crystal, space group, functional, remark, result
Pb₂SSn₂Te₃, P4/mmm, SevenNet-0 (machine-learned potential), doubtful: the cell and its end members may not have kept one structure, mixing energy relative to PbSnS₂ and PbSnTe₂ in the P4/mmm structure 61.54 meV/atom
GePSe, C2/m, HSE06+D3(BJ), -, calculated band gap Eg 1.2 eV